Simulation summary

NpBr2Cl2 (space group Cmmm) by r2SCAN+rVV10 shifted to the HSE06 gap -> refractive index at 589 nm for light polarized along a 1.85, b-axis refractive index at 589 nm 2.24, refractive index at 589 nm for light polarized along c 1.97
CoNi3Si4 (space group P21/m, #11), (012) face, 4 Si termination above CoNi3 by r²SCAN -> shift of the outer Si atoms toward the vacuum, relative to the slab midplane -0.21 Å
Sc3Ni4Ge2Si2 (space group Immm, #71) by r²SCAN -> CIE L* 76, a* coordinate in CIELAB color space -2, b* 1, CIELAB chroma 3
Pm-3m TiIr3(100) on P4/nmm SrTiN2(001) by r2SCAN+rVV10 -> shortest interatomic distance across the interface 2.07 Å, interface dipole potential step ΔV 3.77 eV
ZnInZrOx glass (Zn:In:Zr = 64:22:14) by r2SCAN+rVV10 (remark: a learned potential made the glass; this method failed its lab check; its conductivities tend to be low) -> Allen-Feldman thermal conductivity at 300 K 0.850 W/mK, thermal diffusivity a (T = 300 K) 0.318 mm²/s
Ba2ZnSi3 (space group Fmmm, #69) by r²SCAN -> nearest-neighbour Si–Si distance 2.39 Å, minimum Zn–Si interatomic distance 2.42 Å, minimum Ba–Si interatomic distance 3.45 Å, minimum Ba–Zn interatomic distance 3.52 Å
C4H14CaN2O7 (space group P-1, #2) by r2SCAN+rVV10 shifted to the HSE06 gap -> long-wavelength limit of the optical refractive index n_∞ 1.54, high-frequency dielectric constant 2.36, real part of the complex refractive index at 589 nm 1.55, static electronic birefringence 0.094, Δn at 589 nm 0.099, ν_d 64
ZnS(110) contacted by Nb3Ga by r²SCAN -> areal energy density of the interface 0.45 J m⁻²
SrCoSi (space group P4/nmm, #129) by r²SCAN -> λ 0.17, partial λ of the lowest three phonon branches relative to λ_tot 22 %, superconducting T_c 0.00 K, T_c^aniso 0.00 K, γ (with electron-phonon mass enhancement) 3.8 mJ/(K² mol of formula units), electronic density of states N(E_F) for both spin directions 0.46 per eV per atom
V6PtIn (space group Pm-3, #200) by r²SCAN -> fractional change in magnetic moment per fractional change in volume 5.52, bulk modulus 151 GPa
Hf3P2 (space group Pnma, #62), single Hf ↔ P site swap, charge: 0 by r²SCAN -> site-exchange energy for two neighboring atoms 5.53 eV
La2FeSbO7 (space group Imma, #74), at T = 300 K by r2SCAN+U -> lattice thermal conductivity κ_L 2.8 W/mK, monoisotopic lattice thermal conductivity 2.8 W/mK, lattice thermal conductivity κ_L for 100 nm grains 2.2 W/mK, lattice thermal diffusivity α_L 1.1 mm²/s, isochoric heat capacity Cv 2.46 MJ/(m³ K), heat-capacity-weighted anharmonic linewidth (% of frequency) 3.7